At the r2SCAN level, CsSm(SeO3)2 (C2/c) (remark: 4f levels left out) shows a distance to the convex hull of 0.0 meV/atom and a ρ of 5.08 g/cm³. At the r2SCAN level, CdSbS2Br (C2/m) shows a distance to the convex hull of 0.0 meV/atom, an atomisation energy per atom of 2.81 eV per atom, a ρ of 4.97 g/cm³ and a formation energy per atom including spin-orbit coupling of -0.634 eV per atom. According to r2SCAN+U, CoNpF6 (C2/m) has a distance to the convex hull of 47 meV/atom, a ρ of 4.97 g/cm³ and a formation energy per atom including spin-orbit coupling of -3.338 eV per atom. At the r2SCAN+rVV10 level, In2HfI6 (R-3) shows a distance to the convex hull of 12 meV/atom, an atomisation energy per atom of 3.11 eV per atom, a ρ of 5.42 g/cm³ and a formation energy per atom including spin-orbit coupling of -0.793 eV per atom. According to r2SCAN, Na2IrTeO6 (R3) has a distance to the convex hull of 23 meV/atom, an atomisation energy per atom of 4.21 eV per atom, a ρ of 6.05 g/cm³ and a formation energy per atom including spin-orbit coupling of -1.357 eV per atom. At the r2SCAN level, YSi4B18C (C2/m) shows a distance to the convex hull of 2 meV/atom, an atomisation energy per atom of 6.14 eV per atom and a ρ of 2.90 g/cm³. At the r2SCAN level, CsBrF2 (Pnma) shows a distance to the convex hull of 10 meV/atom, an atomisation energy per atom of 2.83 eV per atom and a ρ of 3.82 g/cm³. At the r2SCAN level, LaZn3As3 (P63/mmc) shows a distance to the convex hull of 11 meV/atom, an atomisation energy per atom of 3.13 eV per atom and a ρ of 5.90 g/cm³. As measured, Sr2Bi2O5 (phase not stated) has a density of 6.628 g/cm³ (from XRD lattice parameters). At the r2SCAN level, Sr2Bi2O5 (P21/c) shows a distance to the convex hull of 16 meV/atom, an atomisation energy per atom of 4.60 eV per atom, a ρ of 7.24 g/cm³ and a formation energy per atom including spin-orbit coupling of -2.030 eV per atom. According to r2SCAN, Ce2N2Se (P-3m1) has a distance to the convex hull of 0.0 meV/atom, an atomisation energy per atom of 5.91 eV per atom and a ρ of 6.89 g/cm³. At the r2SCAN+U level, Na2Mn(CO3)(SO4) (P21/m) shows a distance to the convex hull of 56 meV/atom and a ρ of 2.66 g/cm³. At the r2SCAN level, BaZn2V2O8 (R-3) shows a distance to the convex hull of 0.0 meV/atom, an atomisation energy per atom of 5.35 eV per atom and a ρ of 4.95 g/cm³. According to r2SCAN, Y6O5F8 (P1) has a distance to the convex hull of 52 meV/atom, an atomisation energy per atom of 6.64 eV per atom and a ρ of 5.11 g/cm³. When MgMnF6 (R-3) is measured, the density is 3.39 g/cm³ (LiSbF6 type, X-ray density). According to r2SCAN+U, MgMnF6 (R-3) has a distance to the convex hull of 0.0 meV/atom and a ρ of 3.43 g/cm³. According to r2SCAN+U, Rb3CeV2O8 (P-3m1) has a distance to the convex hull of 0.0 meV/atom and a ρ of 4.05 g/cm³. According to r2SCAN, Na2LiF3 (Immm) has a distance to the convex hull of 44 meV/atom, an atomisation energy per atom of 4.04 eV per atom and a ρ of 2.81 g/cm³.